Calculated properties

DFT-r2SCAN predicts that a (310) slab of HgSc16Ge7Se32 (P-43m, cubic) has a surface energy of 0.50 J/m².
DFT-r2SCAN predicts that a (110) slab of Pt2ZrIn (Fm-3m, cubic) (terminated by Pt2ZrIn over Pt2ZrIn) has a surface energy of 1.28 J/m².